With LDA, we obtain for LiMg2Ag3 intermetallic in P-3m1 a density of states within about 0.4 eV of the Fermi level of 0.291 states/eV per atom, a shear modulus (Hill average) of 25.55 GPa, a Young's modulus (Hill average) of 68.75 GPa, a highest zone-centre vibration of the computed cell of 346.5 cm⁻¹, an energy of mixing from MgAg and LiAg in the Pm-3m structure of -2.390 meV/atom and a Poisson's ratio (Hill average) of 0.345.
Calculations on NbSiCSn in P3m1 with optB86b-vdW yield a density of states within about 0.4 eV of the Fermi level of 0.610 states/eV per atom.
Calculations on ZrTiSi4 in F222 with optB88-vdW yield a density of states within about 0.4 eV of the Fermi level of 0.375 states/eV per atom.
With GGA-PBE, we obtain for TiIn3N4 (titanium indium nitride) in Pm-3m a density of states within about 0.4 eV of the Fermi level of 0.303 states/eV per atom, a spin polarisation near the Fermi level of 82.51 % and a largest spin moment on one atom of 1.128 μB.
With GGA-PBEsol, we obtain for Al3In in I4/mmm a density of states within about 0.4 eV of the Fermi level of 0.421 states/eV per atom, a highest zone-centre vibration of the computed cell of 240.1 cm⁻¹ and an energy of mixing from In and Al in the I4/mmm structure of 136.6 meV/atom.
With r²SCAN+D3(BJ), we obtain for AuGa2 in Fm-3m a density of states within about 0.4 eV of the Fermi level of 0.284 states/eV per atom.
Calculations on the point defect V_{Cr}^× (site 1 of 3) in rhombohedral Cr2Se3 (simulation box of 30 atoms) with GGA-PBE yield a density of states within about 0.4 eV of the Fermi level of 0.380 states/eV per atom, a spin polarisation near the Fermi level of 85.34 %, a net spin moment of the cell of 30.07 μB and a largest spin moment on one atom of 3.088 μB.
With GGA-PBE, we obtain for the point defect V_{Si}^× (next to 3 C) in Si5C4Ge in Cm (simulation box of 30 atoms) a density of states within about 0.4 eV of the Fermi level of 0.085 states/eV per atom.
Calculations on TiNbC2 (titanium niobium carbide) in P4/mmm with GGA-PBEsol yield a density of states within about 0.4 eV of the Fermi level of 0.315 states/eV per atom, a shear modulus (Hill average) of 210.6 GPa, a Young's modulus (Hill average) of 510.5 GPa, a highest zone-centre vibration of the computed cell of 617.4 cm⁻¹, an energy of mixing from TiC and NbC in the Fm-3m structure of -31.71 meV/atom and a Poisson's ratio (Hill average) of 0.212.
With LDA, we obtain for half-Heusler MgAgAs a density of states within about 0.4 eV of the Fermi level of 0.114 states/eV per atom.
Calculations on the point defect O_{N} (site 1 of 4) in Hf4Ti3N7 (hafnium titanium nitride) in R-3m (dopant: O, 3.57%) with r²SCAN yield a density of states within about 0.4 eV of the Fermi level of 0.341 states/eV per atom.
Calculations on Mn3FeCo4P4 (manganese iron cobalt phosphide) in Pm with GGA-PBE yield a density of states within about 0.4 eV of the Fermi level of 0.567 states/eV per atom, a spin polarisation near the Fermi level of -31.31 % and a largest spin moment on one atom of 2.516 μB.
With LDA, we obtain for TlH3 in Pm-3m a density of states within about 0.4 eV of the Fermi level of 0.136 states/eV per atom.
With PBE+D3, we obtain for P substituting for Se in β-AuSe in C2/m (1 in 18) a density of states within about 0.4 eV of the Fermi level of 0.228 states/eV per atom.
With r²SCAN, we obtain for TiMo2B6 (titanium molybdenum boride) in R-3m a density of states within about 0.4 eV of the Fermi level of 0.381 states/eV per atom.
Calculations on the point defect Mo_{Re} in TiReSi (titanium rhenium silicide) in P31m (1 out of 9) with AM05 yield a density of states within about 0.4 eV of the Fermi level of 0.348 states/eV per atom.
Calculations on the point defect Ta_{Zr} in ZrTi2N3 (zirconium titanium nitride) in P-3m1 (1 out of 4) with GGA-PBEsol yield a density of states within about 0.4 eV of the Fermi level of 0.395 states/eV per atom.
With rSCAN, we obtain for InW3 intermetallic in Fm-3m a density of states within about 0.4 eV of the Fermi level of 0.736 states/eV per atom.
Calculations on Mg6CdIn intermetallic in P-6m2 with LDA yield a density of states within about 0.4 eV of the Fermi level of 0.384 states/eV per atom.
With PW91, we obtain for Ir3Pd intermetallic in Pm-3m a density of states within about 0.4 eV of the Fermi level of 1.418 states/eV per atom.
With GGA-PBEsol, we obtain for B1 LaSb a density of states within about 0.4 eV of the Fermi level of 0.192 states/eV per atom, a shear modulus (Hill average) of 31.50 GPa, a Young's modulus (Hill average) of 79.93 GPa, an elastic constant C11 of 145.2 GPa, an elastic constant C12 of 13.86 GPa and an elastic constant C44 of 18.31 GPa.
Calculations on the point defect Hf_{Ti} (site 2 of 3) in Ti3Ta3Al2C4 (titanium tantalum aluminum carbide) in P3m1 (dopant: Hf, 11.1%) with GGA-PBE yield a density of states within about 0.4 eV of the Fermi level of 0.315 states/eV per atom.
Calculations on the point defect Hf_{Ta} in WC-type TaN (1 out of 18) with WC (remark: doubtful) yield a density of states within about 0.4 eV of the Fermi level of 0.143 states/eV per atom.
Calculations on Ni substituting for Co (site 6 of 7) in Co7Cu3 in Amm2 (14.3% Ni) with LDA yield a density of states within about 0.4 eV of the Fermi level of 1.029 states/eV per atom, a spin polarisation near the Fermi level of -49.41 %, a net spin moment of the cell of 9.523 μB and a largest spin moment on one atom of 1.532 μB.
Calculations on Ru4Al3Si (ruthenium aluminum silicide) in Im-3m with WC yield a density of states within about 0.4 eV of the Fermi level of 0.576 states/eV per atom.
With GGA-PBEsol, we obtain for the point defect Ni_{Co} in TaNbCo4 intermetallic in F-43m (1 out of 16) a density of states within about 0.4 eV of the Fermi level of 1.440 states/eV per atom, a spin polarisation near the Fermi level of -1.05 % and a largest spin moment on one atom of 0.042 μB.
Calculations on W2GeSi3 in Imma (at a pressure of 1.5 GPa) with GGA-PBEsol yield a density of states within about 0.4 eV of the Fermi level of 0.170 states/eV per atom.
Calculations on TaNbW2S4Se4 in Pm (superlattice, 2/2 stacking) with LDA yield a density of states within about 0.4 eV of the Fermi level of 0.441 states/eV per atom.
Calculations on the point defect Ti_{Hf} in Hf2CN in R-3m (dopant: Ti, 7.14%) with LDA yield a density of states within about 0.4 eV of the Fermi level of 0.237 states/eV per atom.
With GGA-PBEsol, we obtain for AuCu3-type LaPd3 a density of states within about 0.4 eV of the Fermi level of 0.322 states/eV per atom, a shear modulus (Hill average) of 53.64 GPa, a Young's modulus (Hill average) of 141.7 GPa, an elastic constant C11 of 193.7 GPa, an elastic constant C12 of 100.5 GPa and an elastic constant C44 of 58.95 GPa.
Calculations on the (100) surface of PtNiSi2 (platinum nickel silicide) in Pmn2_1 (thickness t = 6.9 Å) with GGA-PBEsol yield a density of states within about 0.4 eV of the Fermi level of 0.421 states/eV per atom.
Calculations on W3ReS7Te in P3m1 with rVV10 yield a density of states within about 0.4 eV of the Fermi level of 0.164 states/eV per atom.